DFT results

DFT (r2SCAN) predicts that ZrIrCu4 (F-43m, no. 216) has an incompressibility of 194 GPa. DFT (LDA) gives RbKNaAs (F-43m, no. 216) an incompressibility of 23 GPa.